{"formula": "Bi12GeO20", "sg": "I23", "case": "(100) surface, ending in half a plane of O over 2 O", "xc": "r²SCAN", "specific surface energy [J/m^2]": 0.70}
{"formula": "(101) InSr2Ge3 surface", "sg": "Pnma, orthorhombic", "xc": "r²SCAN", "workfunction [eV]": 3.48}